Calculated properties

According to r²SCAN+U, Cr2VO6 in P4_2/mnm, no. 136 has a convex hull distance ΔE_hull of 39 meV/atom, a total density of states (TDOS) at EF of 0.16 per eV per atom, a γ_bare of 3.42 mJ/(mol K²) and a density of 4.81 g cm⁻³.
According to DFT (r2SCAN), Mg5PdPt4 in P4/mmm, no. 123 has a convex hull distance ΔE_hull of 4 meV/atom, a cohesive energy per atom of 4.41 eV/atom, a total density of states (TDOS) at EF of 0.19 per eV per atom, a γ_bare of 4.6 mJ/(mol K²), a density of 10.82 g cm⁻³ and a spin-orbit-corrected formation energy per atom of -0.842 eV/atom.
According to DFT (r2SCAN), Sc2TiIr5B2 in P4/mbm has a convex hull distance ΔE_hull of 0.0 meV/atom, a cohesive energy per atom of 7.05 eV/atom, a total density of states (TDOS) at EF of 0.24 per eV per atom, a γ_bare of 5.6 mJ/(mol K²), a density of 13.67 g cm⁻³ and a spin-orbit-corrected formation energy per atom of -0.955 eV/atom.
According to DFT (r2SCAN), CeRhIrGe2 in P4/nmm, no. 129 has a convex hull distance ΔE_hull of 0.0 meV/atom, a cohesive energy per atom of 5.76 eV/atom, a total density of states (TDOS) at EF of 0.66 per eV per atom, a γ_bare of 7.75 mJ/(mol K²), a density of 10.55 g cm⁻³ and a spin-orbit-corrected formation energy per atom of -0.902 eV/atom.
At the DFT (r2SCAN) level, ScPdCu in I4mm, no. 107 shows a convex hull distance ΔE_hull of 62 meV/atom, a cohesive energy per atom of 4.57 eV/atom, a total density of states (TDOS) at EF of 0.59 per eV per atom, a γ_bare of 4.14 mJ/(mol K²) and a density of 7.51 g cm⁻³.
According to DFT (r2SCAN), BaRh6Ga12 in R-3m, no. 166 has a convex hull distance ΔE_hull of 20 meV/atom, a cohesive energy per atom of 4.23 eV/atom, a total density of states (TDOS) at EF of 0.26 per eV per atom, a γ_bare of 11.6 mJ/(mol K²) and a density of 8.17 g cm⁻³.
According to DFT (r2SCAN), CsCd2F6 in P-31m has a convex hull distance ΔE_hull of 93 meV/atom, a cohesive energy per atom of 3.16 eV/atom, a total density of states (TDOS) at EF of 0.48 per eV per atom, a γ_bare of 10.17 mJ/(mol K²) and a density of 4.11 g cm⁻³.
At the DFT (r2SCAN) level, Mn2Pd3Ge in C2/m, no. 12 shows a convex hull distance ΔE_hull of 56 meV/atom, a cohesive energy per atom of 4.22 eV/atom, a total density of states (TDOS) at EF of 0.46 per eV per atom, a γ_bare of 6.48 mJ/(mol K²) and a density of 9.37 g cm⁻³.
According to DFT (r2SCAN), IrZn2 in Pnma, no. 62 has a convex hull distance ΔE_hull of 36 meV/atom, a cohesive energy per atom of 3.62 eV/atom, a total density of states (TDOS) at EF of 0.30 per eV per atom, a γ_bare of 2.10 mJ/(mol K²), a density of 13.09 g cm⁻³ and a spin-orbit-corrected formation energy per atom of -0.243 eV/atom.
At the DFT (r2SCAN) level, Pd5As in C2/m, no. 12 shows a convex hull distance ΔE_hull of 0.0 meV/atom, a cohesive energy per atom of 4.17 eV/atom, a total density of states (TDOS) at EF of 0.49 per eV per atom, a γ_bare of 6.96 mJ/(mol K²) and a density of 11.12 g cm⁻³. Experiment gives Pd5As (monoclinic) a density of 11.37 g/cm³ (single crystal, calculated from X-ray cell, X-ray diffraction).
At the DFT (r2SCAN) level, CeAm2N3 in Immm, no. 71 shows a convex hull distance ΔE_hull of 8 meV/atom, a cohesive energy per atom of 5.25 eV/atom, a total density of states (TDOS) at EF of 0.89 per eV per atom, a γ_bare of 12.54 mJ/(mol K²), a density of 11.59 g cm⁻³ and a spin-orbit-corrected formation energy per atom of -1.499 eV/atom.
At the DFT (r2SCAN) level, Sc8Si3AsTe4 in R-3m shows a convex hull distance ΔE_hull of 25 meV/atom, a cohesive energy per atom of 4.84 eV/atom, a total density of states (TDOS) at EF of 0.21 per eV per atom, a γ_bare of 8.0 mJ/(mol K²), a density of 4.63 g cm⁻³ and a spin-orbit-corrected formation energy per atom of -1.196 eV/atom.
According to r²SCAN+rVV10, Rb2ThPuTe4 in P2/m, no. 10 has a convex hull distance ΔE_hull of 8 meV/atom, a cohesive energy per atom of 4.17 eV/atom, a total density of states (TDOS) at EF of 0.53 per eV per atom, a γ_bare of 10.00 mJ/(mol K²), a density of 6.20 g cm⁻³ and a spin-orbit-corrected formation energy per atom of -1.421 eV/atom.
According to DFT (r2SCAN), BaMg4Ag2 in P4_2/mnm, no. 136 has a convex hull distance ΔE_hull of 0.0 meV/atom, a cohesive energy per atom of 2.28 eV/atom, a total density of states (TDOS) at EF of 0.51 per eV per atom, a γ_bare of 8.47 mJ/(mol K²) and a density of 4.29 g cm⁻³.
At the DFT (r2SCAN) level, Ca3MgAu6Ge4 in Imm2, no. 44 shows a convex hull distance ΔE_hull of 25 meV/atom, a cohesive energy per atom of 3.74 eV/atom, a total density of states (TDOS) at EF of 0.22 per eV per atom, a γ_bare of 7.3 mJ/(mol K²), a density of 9.59 g cm⁻³ and a spin-orbit-corrected formation energy per atom of -0.612 eV/atom.
According to DFT (r2SCAN), YZr2Ni9 in P4/mmm has a convex hull distance ΔE_hull of 75 meV/atom, a cohesive energy per atom of 5.12 eV/atom, a total density of states (TDOS) at EF of 0.25 per eV per atom, a γ_bare of 7.1 mJ/(mol K²) and a density of 8.40 g cm⁻³.
At the DFT (r2SCAN) level, ScRh2Zn in P4/mmm, no. 123 shows a convex hull distance ΔE_hull of 22 meV/atom, a cohesive energy per atom of 4.90 eV/atom, a total density of states (TDOS) at EF of 0.33 per eV per atom, a γ_bare of 3.12 mJ/(mol K²) and a density of 8.85 g cm⁻³.
According to DFT (r2SCAN), CuPd4Se8 in R-3m, no. 166 has a convex hull distance ΔE_hull of 52 meV/atom, a cohesive energy per atom of 3.38 eV/atom, a total density of states (TDOS) at EF of 0.30 per eV per atom, a γ_bare of 9.1 mJ/(mol K²) and a density of 6.66 g cm⁻³.
At the DFT (r2SCAN) level, Ti2NbSb2 in Cmc2_1, no. 36 shows a convex hull distance ΔE_hull of 91 meV/atom, a cohesive energy per atom of 4.60 eV/atom, a total density of states (TDOS) at EF of 0.79 per eV per atom, a γ_bare of 9.35 mJ/(mol K²), a density of 7.06 g cm⁻³ and a spin-orbit-corrected formation energy per atom of -0.423 eV/atom.
At the DFT (r2SCAN) level, Zr3AgO in Cmcm, no. 63 shows a convex hull distance ΔE_hull of 48 meV/atom, a cohesive energy per atom of 5.75 eV/atom, a total density of states (TDOS) at EF of 0.57 per eV per atom, a γ_bare of 6.70 mJ/(mol K²) and a density of 7.50 g cm⁻³.
At the DFT (r2SCAN) level, VSn2 in P6_222, no. 180 shows a convex hull distance ΔE_hull of 225 meV/atom, a cohesive energy per atom of 3.59 eV/atom, a total density of states (TDOS) at EF of 0.73 per eV per atom, a γ_bare of 5.13 mJ/(mol K²), a density of 7.71 g cm⁻³ and a spin-orbit-corrected formation energy per atom of 0.142 eV/atom.
According to DFT (r2SCAN), MgCo2Ga in P4/mmm, no. 123 has a convex hull distance ΔE_hull of 165 meV/atom, a cohesive energy per atom of 3.49 eV/atom, a total density of states (TDOS) at EF of 0.49 per eV per atom, a γ_bare of 4.64 mJ/(mol K²) and a density of 6.86 g cm⁻³.
According to DFT (r2SCAN), Ag2Zn3Ga in P-1, no. 2 has a convex hull distance ΔE_hull of 43 meV/atom, a cohesive energy per atom of 2.16 eV/atom, a total density of states (TDOS) at EF of 0.21 per eV per atom, a γ_bare of 2.94 mJ/(mol K²) and a density of 8.60 g cm⁻³.
At the DFT (r2SCAN) level, Ta10Ge6C in P-31m, no. 162 shows a convex hull distance ΔE_hull of 0.0 meV/atom, a cohesive energy per atom of 6.96 eV/atom, a total density of states (TDOS) at EF of 0.48 per eV per atom, a γ_bare of 19.4 mJ/(mol K²), a density of 14.07 g cm⁻³ and a spin-orbit-corrected formation energy per atom of -0.464 eV/atom.